| crystal | space group | functional | result |
|---|---|---|---|
| Na2KRbSeS | Imm2, no. 44 | PBEsol | shear modulus (VRH average) 11.71 GPa; isotropic Young's modulus in the Voigt–Reuss–Hill (VRH) scheme 30.01 GPa; highest Gamma-point phonon wavenumber of the calculated cell 225.6 1/cm; mixing energy relative to RbKNa2Se2 and RbKNa2S2 in the P4mm structure 3.827 meV/atom; Poisson's ratio (Voigt–Reuss–Hill average) 0.282; polycrystalline longitudinal elastic wave velocity v_l 3.713 km s⁻¹ |
| Fe3Mn8Nb | P3m1, no. 156 | SevenNet-l3i5 (machine-learned potential) | shear modulus (VRH average) 85.73 GPa; isotropic Young's modulus in the Voigt–Reuss–Hill (VRH) scheme 229.7 GPa; single-crystal elastic constant C11 381.2 GPa; single-crystal elastic constant C12 201.9 GPa; single-crystal elastic constant C13 160.1 GPa; single-crystal elastic constant C33 349.3 GPa |